At the r2SCAN+rVV10 level, Cs2AgPuCl6 (Fm-3m) shows a magnitude of the spin contribution to the plutonium magnetic moment in the presence of SOC of 4.51 Bohr magnetons and a net spin magnetic moment including spin–orbit interaction of 4.84 μB per formula unit. At the r2SCAN+U level, Ca2Cu(PO4)2 (P-1) shows a Cu local moment of 0.73 Bohr magnetons.